First-principles data

According to r2SCAN, Ti2SbS [R3m] has a number of 3d electrons per titanium atom in filled states of 3.1, a mean energy of the filled titanium 3d states measured from the Fermi level of -2.53 eV, a number of 5s electrons per antimony atom in filled states of 1.6, a mean energy of the filled antimony 5s states measured from the Fermi level of -10.13 eV, a number of 5p electrons per antimony atom in filled states of 3.7 and a mean energy of the filled antimony 5p states measured from the Fermi level of -3.44 eV. According to r2SCAN, Cs2PdClF3 [Amm2] has a number of 2p electrons per fluorine atom in filled states of 5.7 and a VBM-referenced center of mass of the occupied F 2p partial DOS of -3.46 eV. According to r2SCAN, Cu8Ga [I4/mmm] has a number of 3d electrons per copper atom in filled states of 9.8, a mean energy of the filled copper 3d states measured from the Fermi level of -3.18 eV, a number of 4s electrons per gallium atom in filled states of 1.4, a mean energy of the filled gallium 4s states measured from the Fermi level of -7.20 eV, a number of 4p electrons per gallium atom in filled states of 2.9 and a mean energy of the filled gallium 4p states measured from the Fermi level of -4.24 eV. According to r2SCAN, VRh4Zn2Sn [P4/mmm] has a number of 3d electrons per vanadium atom in filled states of 3.7, a mean energy of the filled vanadium 3d states measured from the Fermi level of -2.24 eV, a number of 4d electrons per rhodium atom in filled states of 8.6, a mean energy of the filled rhodium 4d states measured from the Fermi level of -2.93 eV, a number of 3d electrons per zinc atom in filled states of 10 and a mean energy of the filled zinc 3d states measured from the Fermi level of -7.45 eV. At the r2SCAN+U level, CuCdPdO4 [Imma] shows a number of 3d electrons per copper atom in filled states of 9.2, a VBM-referenced center of mass of the occupied Cu 3d partial DOS of -3.36 eV, a number of 4d electrons per cadmium atom in filled states of 9.9, a VBM-referenced center of mass of the occupied Cd 4d partial DOS of -7.25 eV, a number of 4d electrons per palladium atom in filled states of 7.9 and a VBM-referenced center of mass of the occupied Pd 4d partial DOS of -3.90 eV. At the r2SCAN level, Sc3PdGaAl2Ge2 [Amm2] shows a number of 3d electrons per scandium atom in filled states of 1.9, a mean energy of the filled scandium 3d states measured from the Fermi level of -2.31 eV, a number of 4d electrons per palladium atom in filled states of 9.2, a mean energy of the filled palladium 4d states measured from the Fermi level of -4.52 eV, a number of 4s electrons per gallium atom in filled states of 1.1 and a mean energy of the filled gallium 4s states measured from the Fermi level of -7.42 eV. According to r2SCAN+rVV10, C8H8Br2O2 [P21/c] has a number of 2p electrons per carbon atom in filled states of 2.7, a VBM-referenced center of mass of the occupied C 2p partial DOS of -5.56 eV, a number of 1s electrons per hydrogen atom in filled states of 0.6, a VBM-referenced center of mass of the occupied H 1s partial DOS of -5.65 eV, a number of 2p electrons per oxygen atom in filled states of 4.1 and a VBM-referenced center of mass of the occupied O 2p partial DOS of -4.91 eV. At the r2SCAN level, Pt6AgSn [P4/mmm] shows a number of 5d electrons per platinum atom in filled states of 9.0, a mean energy of the filled platinum 5d states measured from the Fermi level of -3.15 eV, a number of 4d electrons per silver atom in filled states of 9.8, a mean energy of the filled silver 4d states measured from the Fermi level of -4.32 eV, a number of 5s electrons per tin atom in filled states of 1.4 and a mean energy of the filled tin 5s states measured from the Fermi level of -8.45 eV. At the r2SCAN level, YNiRuP2 [I-4m2] shows a number of 4d electrons per yttrium atom in filled states of 2.3, a mean energy of the filled yttrium 4d states measured from the Fermi level of -3.50 eV, a number of 3d electrons per nickel atom in filled states of 8.8, a mean energy of the filled nickel 3d states measured from the Fermi level of -2.70 eV, a number of 4d electrons per ruthenium atom in filled states of 7.5 and a mean energy of the filled ruthenium 4d states measured from the Fermi level of -3.19 eV. According to r2SCAN, Mg2Si [Fm-3m] has a number of 3p electrons per silicon atom in filled states of 4.6 and a VBM-referenced center of mass of the occupied Si 3p partial DOS of -2.24 eV. At the r2SCAN+U level, CaBi2NiO6 [P21/c] shows a number of 2p electrons per oxygen atom in filled states of 5.0 and a VBM-referenced center of mass of the occupied O 2p partial DOS of -2.72 eV. At the r2SCAN level, PdPtAgZn [P4mm] shows a number of 3d electrons per zinc atom in filled states of 10 and a mean energy of the filled zinc 3d states measured from the Fermi level of -7.13 eV. According to r2SCAN+rVV10, KGe2Cl6 [C2/m] has a number of 3p electrons per potassium atom in filled states of 6.0, a mean energy of the filled potassium 3p states measured from the Fermi level of -13.09 eV, a number of 4s electrons per germanium atom in filled states of 1.7, a mean energy of the filled germanium 4s states measured from the Fermi level of -7.10 eV, a number of 4p electrons per germanium atom in filled states of 1.7 and a number of 3p electrons per chlorine atom in filled states of 5.4. According to r2SCAN+rVV10, α-PbO [P4/nmm] has a number of 6s electrons per lead atom in filled states of 1.7, a VBM-referenced center of mass of the occupied Pb 6s partial DOS of -6.50 eV, a number of 6p electrons per lead atom in filled states of 1.2, a VBM-referenced center of mass of the occupied Pb 6p partial DOS of -3.01 eV, a number of 2p electrons per oxygen atom in filled states of 4.9 and a VBM-referenced center of mass of the occupied O 2p partial DOS of -2.84 eV. At the r2SCAN level, Zr2Pd3Cu2 [C2/m] shows a number of 4d electrons per zirconium atom in filled states of 3.0, a mean energy of the filled zirconium 4d states measured from the Fermi level of -2.89 eV, a number of 4d electrons per palladium atom in filled states of 9.3, a mean energy of the filled palladium 4d states measured from the Fermi level of -3.66 eV, a number of 3d electrons per copper atom in filled states of 9.7 and a mean energy of the filled copper 3d states measured from the Fermi level of -3.25 eV. At the r2SCAN level, Fe5Co6Ge [Immm] shows a number of 3d electrons per iron atom in filled states of 6.6, a mean energy of the filled iron 3d states measured from the Fermi level of -3.64 eV, a number of 3d electrons per cobalt atom in filled states of 7.8, a mean energy of the filled cobalt 3d states measured from the Fermi level of -2.92 eV, a number of 4s electrons per germanium atom in filled states of 1.5 and a mean energy of the filled germanium 4s states measured from the Fermi level of -10.16 eV. According to r2SCAN, Ag5Au2Zn5 [C2/m] has a number of 4d electrons per silver atom in filled states of 9.9, a mean energy of the filled silver 4d states measured from the Fermi level of -5.12 eV, a number of 5d electrons per gold atom in filled states of 9.8, a mean energy of the filled gold 5d states measured from the Fermi level of -4.93 eV, a number of 3d electrons per zinc atom in filled states of 10 and a mean energy of the filled zinc 3d states measured from the Fermi level of -7.78 eV. According to r2SCAN+rVV10, C4N2S2BrCl [Pnma] has a number of 4p electrons per bromine atom in filled states of 4.9, a VBM-referenced center of mass of the occupied Br 4p partial DOS of -3.25 eV, a number of 3p electrons per chlorine atom in filled states of 5.0 and a VBM-referenced center of mass of the occupied Cl 3p partial DOS of -4.08 eV. At the r2SCAN level, La8CoRh2Ir [P2/m] shows a number of 5d electrons per lanthanum atom in filled states of 2.1, a mean energy of the filled lanthanum 5d states measured from the Fermi level of -1.86 eV, a number of 4f electrons per lanthanum atom in filled states of 0.2, a mean energy of the filled lanthanum 4f states measured from the Fermi level of -2.04 eV, a number of 3d electrons per cobalt atom in filled states of 8.0 and a mean energy of the filled cobalt 3d states measured from the Fermi level of -1.72 eV. At the r2SCAN+rVV10 level, MgCdTe2 [R3m] shows a number of 4d electrons per cadmium atom in filled states of 10, a VBM-referenced center of mass of the occupied Cd 4d partial DOS of -8.06 eV, a number of 5s electrons per tellurium atom in filled states of 1.9, a VBM-referenced center of mass of the occupied Te 5s partial DOS of -10.49 eV, a number of 5p electrons per tellurium atom in filled states of 5.2 and a VBM-referenced center of mass of the occupied Te 5p partial DOS of -1.77 eV. According to r2SCAN, MgTa2O6 [Pbcn] has a number of 5d electrons per tantalum atom in filled states of 2.3, a VBM-referenced center of mass of the occupied Ta 5d partial DOS of -3.41 eV, a number of 2p electrons per oxygen atom in filled states of 5.0 and a VBM-referenced center of mass of the occupied O 2p partial DOS of -2.14 eV. At the r2SCAN level, PtCu2Al6 [Immm] shows a number of 5d electrons per platinum atom in filled states of 9.1, a mean energy of the filled platinum 5d states measured from the Fermi level of -4.54 eV, a number of 3d electrons per copper atom in filled states of 9.7, a mean energy of the filled copper 3d states measured from the Fermi level of -4.14 eV, a number of 3p electrons per aluminum atom in filled states of 2.2 and a mean energy of the filled aluminum 3p states measured from the Fermi level of -3.59 eV. At the r2SCAN level, SrNi2Ga2 [P4/nmm] shows a number of 3d electrons per nickel atom in filled states of 8.9, a mean energy of the filled nickel 3d states measured from the Fermi level of -1.74 eV, a number of 4s electrons per gallium atom in filled states of 1.4, a mean energy of the filled gallium 4s states measured from the Fermi level of -6.46 eV, a number of 4p electrons per gallium atom in filled states of 2.5 and a mean energy of the filled gallium 4p states measured from the Fermi level of -2.60 eV. At the r2SCAN+rVV10 level, YAlSe3 [Cm] shows a number of 4d electrons per yttrium atom in filled states of 1.8, a number of 3p electrons per aluminum atom in filled states of 1.7, a number of 4p electrons per selenium atom in filled states of 4.6 and a VBM-referenced center of mass of the occupied Se 4p partial DOS of -2.08 eV. According to r2SCAN, Zr2Ti3Rh [R-3m] has a number of 4d electrons per zirconium atom in filled states of 3.2, a mean energy of the filled zirconium 4d states measured from the Fermi level of -1.26 eV, a number of 3d electrons per titanium atom in filled states of 2.9, a mean energy of the filled titanium 3d states measured from the Fermi level of -1.32 eV, a number of 4d electrons per rhodium atom in filled states of 8.3 and a mean energy of the filled rhodium 4d states measured from the Fermi level of -3.31 eV. At the r2SCAN level, KLuGe2O6 [C2/c] shows a number of 4s electrons per germanium atom in filled states of 0.5, a VBM-referenced center of mass of the occupied Ge 4s partial DOS of -7.09 eV, a number of 4p electrons per germanium atom in filled states of 1.0, a VBM-referenced center of mass of the occupied Ge 4p partial DOS of -3.87 eV, a number of 2p electrons per oxygen atom in filled states of 5.0 and a VBM-referenced center of mass of the occupied O 2p partial DOS of -2.07 eV. At the r2SCAN+rVV10 level, TlRe3S4Cl2 [P-1] shows a number of 6s electrons per thallium atom in filled states of 2.0, a VBM-referenced center of mass of the occupied Tl 6s partial DOS of -3.83 eV, a number of 6p electrons per thallium atom in filled states of 0.8, a number of 5d electrons per rhenium atom in filled states of 5.4, a VBM-referenced center of mass of the occupied Re 5d partial DOS of -3.10 eV and a number of 3p electrons per sulfur atom in filled states of 4.4. At the r2SCAN level, Ni6Ge2B [P-62m] shows a number of 2p electrons per boron atom in filled states of 2.8 and a mean energy of the filled boron 2p states measured from the Fermi level of -4.62 eV. According to r2SCAN, Lu2Ta2O7Cl2 [C2/m] has a number of 5d electrons per lutetium atom in filled states of 1.2, a VBM-referenced center of mass of the occupied Lu 5d partial DOS of -2.55 eV, a number of 4f electrons per lutetium atom in filled states of 14, a VBM-referenced center of mass of the occupied Lu 4f partial DOS of -2.35 eV, a number of 5d electrons per tantalum atom in filled states of 2.3 and a VBM-referenced center of mass of the occupied Ta 5d partial DOS of -4.02 eV. According to r2SCAN, Sr2CoScPO3 [P4/nmm] has a number of 2p electrons per oxygen atom in filled states of 5.2 and a mean energy of the filled oxygen 2p states measured from the Fermi level of -4.05 eV. According to r2SCAN, KEu(SO4)F [P-1] has a number of 3p electrons per potassium atom in filled states of 6.0, a VBM-referenced center of mass of the occupied K 3p partial DOS of -15.69 eV, a number of 5d electrons per europium atom in filled states of 0.7, a VBM-referenced center of mass of the occupied Eu 5d partial DOS of -7.62 eV, a number of 4f electrons per europium atom in filled states of 7.0 and a VBM-referenced center of mass of the occupied Eu 4f partial DOS of -0.11 eV. According to r2SCAN, CaLaRh4In2 [P-6m2] has a number of 5d electrons per lanthanum atom in filled states of 2.1, a mean energy of the filled lanthanum 5d states measured from the Fermi level of -2.46 eV, a number of 4f electrons per lanthanum atom in filled states of 0.3, a mean energy of the filled lanthanum 4f states measured from the Fermi level of -1.49 eV, a number of 4d electrons per rhodium atom in filled states of 8.5 and a mean energy of the filled rhodium 4d states measured from the Fermi level of -1.79 eV.